Calculated properties

orthorhombic praseodymium nickel oxide PrNiO3 (Pnma)
functional: r2SCAN+U
Pr 5d partial density of states at the Fermi level per eV per Pr atom: 0.008
Ni 3d partial density of states at the Fermi level per eV per Ni atom: 0.17
O 2p partial density of states at the Fermi level per eV per O atom: 0.14